Calculated properties

Crystal	System	Functional	Remark	Result
Al in place of Si at the interface of TiN(001) on Si(001)	0.67×10¹⁴ per cm²	r2SCAN	an idealized interface; this method failed its lab check	E_seg (from bulk Si) -1.71 eV; ΔφBn, doped minus clean interface 0.08 eV
As substituting for Si at the Y3Si5(0001)/Si(111) interface	2D concentration of 0.65×10¹⁴ atoms per cm²	r2SCAN	an idealized interface; this method failed its lab check	E_seg (from bulk Si) -0.78 eV; impurity segregation energy (interface minus bulk Y3Si5) 0.30 eV; ΔφBn, doped minus clean interface 0.00 eV
type-B NiSi2 contact on Si(111), NiSi2(111)∥Si(111), with Sn dopant atoms on interfacial Si sites	2D concentration of 0.49×10¹⁴ atoms per cm²	r2SCAN	an idealized interface; this method failed its lab check	E_seg (from bulk Si) -0.15 eV; impurity segregation energy (interface minus bulk NiSi2) -0.77 eV; ΔφBn, doped minus clean interface -0.02 eV
Si→S substitution at the CoSi2(001)/Si(001) interface (7-fold coordination model)	2D concentration of 1.69×10¹⁴ atoms per cm²	r2SCAN	another sort of site lies lower; the contact is strongly strained; a lone dopant may differ; an idealized interface; this method failed its lab check	E_seg (from bulk Si) -1.12 eV; impurity segregation energy (interface minus bulk CoSi2) -0.71 eV; ΔE for impurity transfer (bulk Si → bulk CoSi2) -0.40 eV
In in place of Si at the interface of NiSi(212) on Si(001)	0.56×10¹⁴ per cm²	r2SCAN	the contact is strongly strained; an idealized interface; this method failed its lab check	E_seg (from bulk Si) -1.36 eV; impurity segregation energy (interface minus bulk NiSi) -0.83 eV
interfacial Ge occupying the Ga site at the Au(001)/GaAs(001) contact	2D concentration of 1.56×10¹⁴ atoms per cm²	HSE06	the reference site may not be converged; an idealized interface; the same calculation in r2SCAN failed its lab check on Si and Ge	impurity segregation energy (interface minus bulk GaAs) -0.99 eV
Cl interstitial at the interface between Si0.5Ge0.5 and the Si(110) substrate	2D concentration of 1.19×10¹⁴ atoms per cm²	r2SCAN	the alloy is an ordered stand-in	E_seg (from bulk Si) -0.19 eV; impurity segregation energy (interface minus bulk Si0.5Ge0.5) 0.02 eV; ΔE for impurity transfer (bulk Si → bulk Si0.5Ge0.5) -0.21 eV
MoSi2(001)/Si(110), Cl interstitial at the interface	2D concentration of 1.59×10¹⁴ atoms per cm²	r2SCAN	another sort of site lies lower; the contact is strongly strained; a lone dopant may differ; an idealized interface; this method failed its lab check	E_seg (from bulk Si) -2.12 eV; impurity segregation energy (interface minus bulk MoSi2) -6.79 eV; ΔE for impurity transfer (bulk Si → bulk MoSi2) 4.68 eV
substitutional Tl on the Ge site at the GaAs/Ge(110) interface	2D concentration of 1.46×10¹⁴ atoms per cm²	r2SCAN	-	E_seg (from bulk Ge) -0.14 eV
NiSi(100)/Si(111), O interstitial at the interface	2D concentration of 0.65×10¹⁴ atoms per cm²	r2SCAN	another sort of site lies lower; the contact is strongly strained; an idealized interface; this method failed its lab check	E_seg (from bulk Si) -0.38 eV; impurity segregation energy (interface minus bulk NiSi) -2.65 eV
Pt impurity at the Ti site of the TiN(001)/Si(001) heterointerface	2D concentration of 1.35×10¹⁴ atoms per cm²	HSE06	the contact is strongly strained; an idealized interface; the same calculation in r2SCAN failed its lab check	impurity segregation energy (interface minus bulk TiN) -4.35 eV
Sb in place of Si at the interface of NiSi(101) on Si(111)	1.95×10¹⁴ per cm²	HSE06	an idealized interface; the same calculation in r2SCAN failed its lab check	E_seg (from bulk Si) -1.04 eV; impurity segregation energy (interface minus bulk NiSi) -1.10 eV; ΔE for impurity transfer (bulk Si → bulk NiSi) 0.07 eV; ΔφBn, doped minus clean interface 0.07 eV